Computed values

Crystal	Symmetry	Theory	Result
Cu3Au-type HfIr$_3$	-	PBE	unit cell volume 62.34 Å³; number of formula units Z 1
monoclinic CaLa$_3$Mg	C2/m, no. 12	r²SCAN	unit cell volume 717.6 Å³; number of atoms in the cell 20; volume per atom 35.88 Å³